Computed values

r²SCAN+SOC predicts that Sc5AuS8 (space group F-43m) has a unit cell volume (Z = 4) of 1223 Å³. r²SCAN+rVV10 gives Mo2S2SeTe (space group P3m1) a cell volume V (6 atoms) of 122.0 Å³. r²SCAN predicts that Pb2CuMg3Na3 (space group P-62m, No. 189) has a volume of the unit cell (9 atoms) of 217.7 Å³ and a volume per atom of 24.19 Å³. BEEF-vdW predicts that TiNi4 (space group R-3m) has a volume of the conventional unit cell (hexagonal axes, Z = 3) of 180.7 Å³ and a volume per atom of 12.04 Å³.